| Formula | Space group | Method | Result |
|---|---|---|---|
| TiVO3N | C2/m | DFT (r2SCAN) | conventional cell volume 281.8 Å³; number of formula units Z 4 |
| Co3Cu | I4/mmm | DFT-PBEsol | volume of the conventional unit cell (8 atoms) 85.87 Å³ |
| Zn3SSe2 | P3m1 | DFT-PBEsol | volume of the conventional unit cell (6 atoms) 127.4 Å³ |
| TlNbO4 | P2/c | r2SCAN+D3(BJ) | unit cell volume (Z = 2) 152.5 Å³ |
| TlCaN | P4/nmm | DFT (r2SCAN) | cell volume 115.2 Å³; number of atoms in the cell 6 |
| Na3Nd2SbSe6 | C2/m | r2SCAN+rVV10 | unit-cell volume (Z = 2) 633.1 Å³ |
| Cr3Ga | Pm-3n | DFT-PBEsol | unit cell volume 93.28 Å³; number of formula units Z 2 |
| Rb2TiF5 | P4/mmm | DFT (r2SCAN) | unit cell volume (Z = 1) 154.8 Å³; volume per atom 19.35 Å³ |
| ZnCdGa4O8 | C2/m | HISS | unit cell volume (28 atoms) 297.3 Å³; volume per atom 10.62 Å³ |
| TiMo3 | Fm-3m | PET-OMAD-S (machine-learned potential) | unit cell volume (Z = 4) 243.3 Å³ |
| lead fluoride | P4_12_12 | DFT-PBEsol | volume of the unit cell (12 atoms) 213.6 Å³; volume per atom 17.80 Å³ |
| MoAg | Pmma | DFT-PBE | unit cell volume (Z = 2) 65.98 Å³ |